First-principles data

With r2SCAN+rVV10, we obtain for 3R-gallium monoselenide a volume of the unit cell (hexagonal axes, Z = 6) of 295.0 Å³. With DFT-PBEsol, we obtain for ZrPtGe (space group F-43m, cubic) a volume of the unit cell of 230.1 Å³, a number of formula units Z of 4 and a volume per atom of 19.18 Å³. Calculations on RuPtP (space group F-43m) with DFT-r2SCAN yield a cell volume of 173.1 Å³, a number of atoms in the cell of 12 and a volume per atom of 14.43 Å³. Calculations on SrNiAuZn (space group R3m, rhombohedral) with BLYP yield a unit cell volume (hexagonal axes, 12 atoms) of 273.9 Å³. With DFT-r2SCAN, we obtain for Ce3S4 (space group I-43d, cubic) a volume of the conventional unit cell of 654.1 Å³, a number of formula units Z of 4 and a volume per atom of 23.36 Å³. With PET-OMat-S (machine-learned potential), we obtain for Pb4Cd2S3Se3 (space group C2/m) a cell volume (24 atoms) of 634.2 Å³. With SevenNet-0 (machine-learned potential), we obtain for LaCo2Si2 (space group Fmmm, orthorhombic) a conventional cell volume (Z = 4) of 323.5 Å³. Calculations on Ca3Zn3BiAs2H3 (space group R3) with DFT-PBEsol yield a unit cell volume (hexagonal axes, Z = 3) of 634.4 Å³. With DFT (LDA), we obtain for Ga2InAlAs4 (space group P3m1, trigonal) a unit cell volume of 188.3 Å³ and a number of atoms in the cell of 8. With DFT-HSE06, we obtain for Sr3Ca3HfSn5O18 (space group P21/m, monoclinic) a cell volume (Z = 2) of 763.8 Å³. Calculations on CdSiO3 (cadmium metasilicate) (space group P21/c, monoclinic) with r2SCAN+rVV10 yield a unit-cell volume of 754.8 Å³ and a number of atoms in the cell of 60. Calculations on arsenopyrite-type FeAsTe with DFT-r2SCAN yield a unit cell volume (Z = 4) of 222.6 Å³ and a volume per atom of 18.55 Å³. With DFT-PBEsol, we obtain for Nb4C3 (space group C2/m) a unit cell volume of 172.3 Å³, a number of atoms in the cell of 14 and a volume per atom of 12.31 Å³. With DFT-PBEsol, we obtain for YNbO4 (yttrium orthoniobate) (space group P-4m2, tetragonal) a cell volume V (Z = 1) of 67.51 Å³ and a volume per atom of 11.25 Å³. With r2SCAN+U, we obtain for Pb2MnTeO6 (space group R3, rhombohedral) a unit cell volume (hexagonal axes, 30 atoms) of 402.6 Å³. With DFT-r2SCAN, we obtain for RaPd2Ga2 (space group C2/c, monoclinic) a unit cell volume of 482.8 Å³, a number of formula units Z of 4 and a volume per atom of 24.14 Å³. With DFT (LDA), we obtain for Sn6SiO8 (space group F-43m, cubic) a volume of the unit cell (Z = 4) of 1056 Å³. Calculations on Co5Ni3Pt2 (space group Amm2) with DFT-PBEsol yield a cell volume V of 230.4 Å³ and a number of atoms in the cell of 20. With DFT-r2SCAN, we obtain for CuMg3O4 (space group I4/mcm, tetragonal) a conventional cell volume of 298.6 Å³ and a number of formula units Z of 4. With DFT-r2SCAN, we obtain for PdPtGa2 (space group P21, monoclinic) a unit-cell volume (8 atoms) of 118.5 Å³. Calculations on Cs2IBr3 (space group Cm, monoclinic) with DFT-r2SCAN yield a unit cell volume (12 atoms) of 598.6 Å³. Calculations on PbS2 (lead disulfide) (space group Pa-3, cubic) with DFT-r2SCAN yield a conventional cell volume of 332.4 Å³, a number of formula units Z of 4 and a volume per atom of 27.70 Å³. With HISS, we obtain for HfRhPb (space group Pnma, orthorhombic) a volume of the unit cell of 238.2 Å³, a number of atoms in the cell of 12 and a volume per atom of 19.85 Å³. With DFT-PBEsol, we obtain for InAl3AsBi3 (space group R3m) a cell volume (hexagonal axes) of 741.9 Å³ and a number of atoms in the cell of 24. With DFT (LDA), we obtain for MgTlAs (space group P4/nmm, tetragonal) a conventional cell volume (6 atoms) of 140.0 Å³ and a volume per atom of 23.33 Å³. With DFT-r2SCAN, we obtain for RuPd2Co3Si3 (space group Amm2, orthorhombic) a volume of the conventional unit cell of 223.8 Å³, a number of atoms in the cell of 18 and a volume per atom of 12.43 Å³. Calculations on FeCoAl2 (space group P2/m, monoclinic) with DFT-r2SCAN yield a unit cell volume (Z = 2) of 95.52 Å³. Calculations on La5Si3 (space group I4/mcm) with DFT-r2SCAN yield a volume of the unit cell of 906.2 Å³ and a number of atoms in the cell of 32. Calculations on ZrAl3-type Pd3In (space group I4/mmm) with DFT-HSE06 yield a volume of the unit cell (Z = 4) of 256.2 Å³ and a volume per atom of 16.01 Å³. Calculations on Ta4Ni3PtSi4 (space group P-43m, cubic) with DFT-r2SCAN yield a unit cell volume of 187.2 Å³, a number of atoms in the cell of 12 and a volume per atom of 15.60 Å³. With DFT-PBE, we obtain for ZrMo (space group Pm-3m, cubic) a unit cell volume of 37.21 Å³ and a number of atoms in the cell of 2. With DFT-r2SCAN, we obtain for Gd2CuO4 (space group I4/mmm) a conventional cell volume (14 atoms) of 178.6 Å³.